Simulation summary

We ran r²SCAN on Li2GeAs2 (P21/c) and found that its volume of the conventional unit cell is 415.8 Å³, its number of formula units Z is 4 and its volume per atom is 20.79 Å³.
We ran GGA-PBE on TiNbInC (P63mc) and found that its cell volume V (8 atoms) is 124.0 Å³.
When Mo2Mn2Ni4P3 (Pmmn) is calculated with GGA-PBE, the unit cell volume (22 atoms) is 263.8 Å³ and the volume per atom is 11.99 Å³.
When Sc4GeAsS2 (P2/m) is calculated with r²SCAN, the cell volume V (Z = 1) is 154.6 Å³.
We ran HSE06+D3(BJ) on Ta2CSe2 (R-3m) and found that its unit-cell volume (hexagonal axes) is 242.7 Å³ and its number of atoms in the cell is 15.
When Ba2RuTaO6 (Fm-3m) is calculated with MACE-MPA-0 (machine-learned potential), the unit cell volume (40 atoms) is 553.2 Å³.
We ran GFN1-xTB (tight binding) on zinc-blende AlP (F-43m) and found that its unit-cell volume (8 atoms) is 172.0 Å³.
We ran r²SCAN on Ba7MgIr8F48 (P1) and found that its conventional cell volume is 913.9 Å³ and its number of formula units Z is 1.
We ran GGA-PBE on LuScTa2O8 (I-4) and found that its unit cell volume is 278.6 Å³, its number of atoms in the cell is 24 and its volume per atom is 11.61 Å³.
When BaBr2Cl4 (I4/mmm) is calculated with r²SCAN, the conventional cell volume (14 atoms) is 492.8 Å³.
We ran GGA-PBEsol on Fe2Cr3O12 (P21/c) (remark: not the ground state) and found that its unit cell volume (68 atoms) is 986.1 Å³ and its volume per atom is 14.50 Å³.
We ran r2SCAN+rVV10 on La4Bi3 (I4/mmm) and found that its unit-cell volume is 995.4 Å³ and its number of atoms in the cell is 28.
We ran GGA-PBEsol on SrIn2P2 (C2/m) and found that its unit cell volume is 257.7 Å³ and its number of formula units Z is 2.
We ran GGA-PBEsol on Ta3NbN4O4 (Cm) and found that its unit cell volume is 322.1 Å³ and its number of formula units Z is 2.
When Cd2TeSe (P3m1) is calculated with r2SCAN+rVV10, the unit cell volume is 125.8 Å³ and the number of formula units Z is 1.
When D0a NbPt3 is calculated with GGA-PBEsol, the conventional cell volume (8 atoms) is 123.0 Å³ and the volume per atom is 15.37 Å³.
We ran GGA-PBEsol on ZrTiSe4 (Cmmm) and found that its unit cell volume (12 atoms) is 286.7 Å³.
We ran r²SCAN on Hf3TaGaC3 (R3m) and found that its unit cell volume (hexagonal axes, Z = 3) is 332.9 Å³ and its volume per atom is 13.87 Å³.
We ran r²SCAN on Th2Pt2Sn (Cmmm) and found that its conventional cell volume is 244.7 Å³ and its number of atoms in the cell is 10.
When MnCoNi2Ge2 (P3m1) is calculated with r²SCAN, the cell volume is 72.78 Å³ and the number of formula units Z is 1.
When MgZnS2 (R-3m) is calculated with HSEsol, the unit-cell volume (hexagonal axes, 12 atoms) is 198.6 Å³.
We ran r2SCAN+rVV10 on NiTa2Se5 (Cmcm) and found that its unit-cell volume (32 atoms) is 708.2 Å³.
We ran r²SCAN on Mg5ZnO6 (P4/mmm) and found that its unit cell volume is 112.0 Å³, its number of atoms in the cell is 12 and its volume per atom is 9.330 Å³.
When AgMgInSe3 (Cm) is calculated with r2SCAN+rVV10, the cell volume (Z = 2) is 325.2 Å³ and the volume per atom is 27.10 Å³.
When HgCd2S2Se (R3m) is calculated with GGA-PBEsol, the unit cell volume (hexagonal axes, 18 atoms) is 468.7 Å³.
When GeHfO3 (Amm2) is calculated with r²SCAN, the unit cell volume (Z = 2) is 137.2 Å³.
We ran rVV10 on C36H22Br3N10 (P-1) (remark: doubtful) and found that its unit-cell volume (71 atoms) is 837.6 Å³.
When rock-salt TiN (Fm-3m) is calculated with GGA-PBEsol, the cell volume is 74.64 Å³ and the number of formula units Z is 4.
When TiFeGe2 (Pbam) is calculated with r²SCAN, the cell volume V (48 atoms) is 691.2 Å³.
We ran SevenNet-0+D3(BJ) (machine-learned potential) on BaZnOS (Cmc21) and found that its volume of the unit cell (Z = 4) is 344.5 Å³.
We ran PET-OMat-S (machine-learned potential) on CaCdGe (P-62m) and found that its unit-cell volume (Z = 3) is 214.1 Å³.
We ran r²SCAN on Mg16TiAl12 (I-43m) and found that its unit-cell volume is 1120 Å³, its number of atoms in the cell is 58 and its volume per atom is 19.31 Å³.